Calculated properties

Li₂Zr(PO₄)₂ (P3̄) | r²SCAN | effective mass of conduction electrons within the a–b plane: 5.8 m₀
Pb4FeSb6S14 (P21/c) | r²SCAN | electron effective mass along the a axis: 0.26 m₀ | electron effective mass along b: 2.5 m₀ | conduction-band effective mass normal to the (001) plane: 8.7 m₀
RbMnGaF₆ (P312) | r²SCAN+U | effective mass of conduction electrons within the a–b plane: 0.56 m₀ | electron mass parallel to the c-axis: 0.65 m₀